Simulation summary

- C₂₆H₁₈Mn₄N₂₀O₁₀ (space group #2): r2SCAN+rVV10 distance to the convex hull 299 meV per atom, cohesive energy (E_coh) 5.11 eV/atom, DOS(E_F) 0.12 per eV per atom, unrenormalized Sommerfeld coefficient γ_0 22.6 mJ/(mol K²), theoretical density 2.06 g/cc
- V₄Si₂CN (space group #164): DFT-r2SCAN distance to the convex hull 121 meV per atom, cohesive energy (E_coh) 5.76 eV/atom, DOS(E_F) 0.66 per eV per atom, unrenormalized Sommerfeld coefficient γ_0 12.40 mJ/(mol K²), theoretical density 5.34 g/cc
- Sr₆PtCu (space group #163): DFT-r2SCAN distance to the convex hull 40 meV per atom, cohesive energy (E_coh) 2.82 eV/atom, DOS(E_F) 0.56 per eV per atom, unrenormalized Sommerfeld coefficient γ_0 10.56 mJ/(mol K²), theoretical density 3.73 g/cc, E_form (SOC) -0.262 eV/atom
- BaMg₂Ge₂ (space group #139): DFT-r2SCAN distance to the convex hull 0.0 meV per atom, cohesive energy (E_coh) 3.20 eV/atom, DOS(E_F) 0.17 per eV per atom, unrenormalized Sommerfeld coefficient γ_0 2.05 mJ/(mol K²), theoretical density 4.45 g/cc
- Cr₆C₃N (space group #12): DFT-r2SCAN distance to the convex hull 66 meV per atom, cohesive energy (E_coh) 4.97 eV/atom, DOS(E_F) 0.49 per eV per atom, unrenormalized Sommerfeld coefficient γ_0 11.6 mJ/(mol K²), theoretical density 6.42 g/cc
- Zr₃Ni₄Ge₂ (space group #189): DFT-r2SCAN distance to the convex hull 68 meV per atom, cohesive energy (E_coh) 5.48 eV/atom, DOS(E_F) 0.77 per eV per atom, unrenormalized Sommerfeld coefficient γ_0 16.29 mJ/(mol K²), theoretical density 7.94 g/cc
- YZn₃Al (space group #107): DFT-r2SCAN distance to the convex hull 29 meV per atom, cohesive energy (E_coh) 2.81 eV/atom, DOS(E_F) 0.33 per eV per atom, unrenormalized Sommerfeld coefficient γ_0 3.90 mJ/(mol K²), theoretical density 5.74 g/cc
- Y₆PTe₃S₂ (space group #12): r2SCAN+rVV10 distance to the convex hull 19 meV per atom, cohesive energy (E_coh) 5.52 eV/atom, DOS(E_F) 0.30 per eV per atom, unrenormalized Sommerfeld coefficient γ_0 8.4 mJ/(mol K²), theoretical density 5.58 g/cc, E_form (SOC) -1.910 eV/atom
- Hf₃TaN₂ (space group #63): DFT-r2SCAN distance to the convex hull 102 meV per atom, cohesive energy (E_coh) 7.34 eV/atom, DOS(E_F) 0.34 per eV per atom, unrenormalized Sommerfeld coefficient γ_0 4.86 mJ/(mol K²), theoretical density 13.91 g/cc, E_form (SOC) -1.242 eV/atom
- CaY3Ag4 (space group P4/mmm): DFT-r2SCAN distance to the convex hull 11 meV per atom, cohesive energy (E_coh) 3.55 eV/atom, DOS(E_F) 0.64 per eV per atom, unrenormalized Sommerfeld coefficient γ_0 12.00 mJ/(mol K²), theoretical density 6.38 g/cc
- C15 LaRu2 (space group Fd-3m): DFT-r2SCAN distance to the convex hull 62 meV per atom, cohesive energy (E_coh) 5.61 eV/atom, DOS(E_F) 1.08 per eV per atom, unrenormalized Sommerfeld coefficient γ_0 7.65 mJ/(mol K²), theoretical density 9.96 g/cc; vs lab value: Sommerfeld coefficient = 51 mJ/(mol K²) (polycrystal)
- ordered Hf₀.₅Zr₀.₅Ir₂Zn (space group #123): DFT-r2SCAN distance to the convex hull 0.0 meV per atom, cohesive energy (E_coh) 6.20 eV/atom, DOS(E_F) 0.07 per eV per atom, unrenormalized Sommerfeld coefficient γ_0 0.68 mJ/(mol K²), theoretical density 15.63 g/cc, E_form (SOC) -0.753 eV/atom